{"compound": "tetragonal MnRb₂GeS₄", "space_group": "I4̄2m, #121", "system": "same cell size and shape as Rb₂MnSnS₄", "method": "r²SCAN", "highest Γ-point phonon frequency of the simulation cell [1/cm]": 379.8, "maximum spin magnetic moment on a single atom [Bohr magnetons]": 4.447}
{"compound": "tetragonal Co₂NbTaGe₂", "space_group": "P4̄m2, #115", "method": "r²SCAN", "highest Γ-point phonon frequency of the simulation cell [1/cm]": 315.7}
{"compound": "monoclinic NbNa₂Cl₂Br₄", "space_group": "C2/m, #12", "method": "SevenNet-0 (machine-learned potential)", "highest Γ-point phonon frequency of the simulation cell [1/cm]": 295.9}
{"compound": "rhombohedral Zr₂SrBaO₆", "space_group": "R3, #146", "method": "vdW-DF3-opt1", "highest Γ-point phonon frequency of the simulation cell [1/cm]": 657.3, "energy of mixing ΔE_mix (reference states: SrZrO₃ and BaZrO₃, both in space group R3̄) [meV per atom]": -0.181}
{"compound": "triclinic AlPS₂Te₂", "space_group": "P1, #1", "method": "r²SCAN", "highest Γ-point phonon frequency of the simulation cell [1/cm]": 502.6}
{"compound": "triclinic InCu₂BTeSe₃", "space_group": "P1, #1", "method": "HSE", "highest Γ-point phonon frequency of the simulation cell [1/cm]": 554.7, "energy of mixing ΔE_mix (reference states: Cu₂InBSe₄ and Cu₂InBTe₄, both in space group I4̄) [meV per atom]": 13.16}